Calculated properties

Formula	Method	Result	experiment
In0.4375Ga0.5625As0.125P0.875/Al0.8125Ga0.1875As0.875P0.125 heterojunction (substrate: GaAs(001))	HSE06 + spin-orbit coupling	electron barrier from the first layer into the second 0.0501 eV; hole barrier from the first layer into the second 0.106 eV; calculated first layer's gap 1.81 eV; calculated second layer's gap 1.97 eV	-
Ge0.71875Si0.28125/Ge0.40625Si0.59375 heterojunction (substrate: Si(110))	HSE06 + spin-orbit coupling	electron barrier from the first layer into the second -0.026 eV; hole barrier from the first layer into the second 0.330 eV; calculated first layer's gap 0.469 eV; calculated second layer's gap 0.772 eV	-
Ge0.875Si0.125/Ge heterojunction (substrate: Ge(110))	HSE06 + spin-orbit coupling	electron barrier from the first layer into the second 0.038 eV; hole barrier from the first layer into the second -0.088 eV; calculated first layer's gap 0.767 eV; calculated second layer's gap 0.716 eV	-
InAs/AlSb heterojunction (substrate: GaSb(110))	HSE06 + spin-orbit coupling	electron barrier from the first layer into the second 1.42 eV; hole barrier from the first layer into the second -0.242 eV; calculated first layer's gap 0.253 eV; calculated second layer's gap 1.43 eV	the interface of AlSb with InAs: conduction band offset 1.36 eV (in size, 298 K), valence band offset 0.18 eV (in size, film, strained InAs grown on AlSb, X-ray photoemission spectroscopy)
In0.3125Ga0.6875As0.4375Sb0.5625/GaSb heterojunction (substrate: InAs(001))	HSE06 + spin-orbit coupling	electron barrier from the first layer into the second 0.470 eV; hole barrier from the first layer into the second -0.162 eV; calculated first layer's gap 0.302 eV; calculated second layer's gap 0.610 eV	-
CdTe0.5625Se0.4375/CdTe heterojunction (substrate: Cd0.9375Mg0.0625Te(001))	HSE06 + spin-orbit coupling	electron barrier from the first layer into the second 0.341 eV; hole barrier from the first layer into the second -0.137 eV; calculated first layer's gap 1.06 eV; calculated second layer's gap 1.27 eV	-
Al0.5625Ga0.4375As0.625Sb0.375/GaSb0.6875As0.3125 heterojunction (substrate: InP(001))	HSE06 + spin-orbit coupling	electron barrier from the first layer into the second -0.287 eV; hole barrier from the first layer into the second -0.492 eV; calculated first layer's gap 1.431 eV; calculated second layer's gap 0.652 eV	-
Si0.46875Ge0.5Sn0.03125/Ge heterojunction (substrate: Ge(110))	HSE06 + spin-orbit coupling	electron barrier from the first layer into the second 0.097 eV; hole barrier from the first layer into the second -0.273 eV; calculated first layer's gap 0.892 eV; calculated second layer's gap 0.716 eV	-
Cd0.5Zn0.5Se/Zn0.4375Cd0.1875Mg0.375S heterojunction (substrate: Zn0.75Cd0.25Se(001))	HSE06 + spin-orbit coupling	electron barrier from the first layer into the second 0.584 eV; hole barrier from the first layer into the second 0.840 eV; calculated first layer's gap 1.73 eV; calculated second layer's gap 3.16 eV	-
Ga0.8125In0.1875N/AlN heterojunction (substrate: Al0.1875Ga0.8125N(0001))	HSE06 + spin-orbit coupling	electron barrier from the first layer into the second 1.93 eV; calculated first layer's gap 2.39 eV; calculated second layer's gap 5.18 eV	-